DFT results

When Fr2AgInBr6 (space group Fm-3m) is calculated with r2SCAN+rVV10, the electron effective mass mn* (density of states) is 0.21 m₀, the NC (300 K) is 2.4e+18 cm⁻³, the energy of the next conduction band above the lowest one is 4.08 eV, the hole effective mass mp* is 0.66 m₀, the DOS effective mass m*_DOS (holes) is 4.0 m₀ and the effective density of states for holes at T = 300 K is 2e+20 cm⁻³.
We ran r²SCAN on LaSc(AsO4)2 (space group P-3m1) and found that its electron effective mass mn* (density of states) is 1.8 m₀, its NC (300 K) is 5.8e+19 cm⁻³, its energy of the next conduction band above the lowest one is 0.40 eV, its hole effective mass mp* is 6.0 m₀, its DOS effective mass m*_DOS (holes) is 9.3 m₀ and its effective density of states for holes at T = 300 K is 7.2e+20 cm⁻³.